First-principles data

| formula | space group | case | method | cell volume per atom [Å³ per atom] |
|---|---|---|---|---|
| Ti2CuAl3 | R-3m, rhombohedral | +1.5% biaxial strain in the (11-20) plane | r²SCAN | 15 |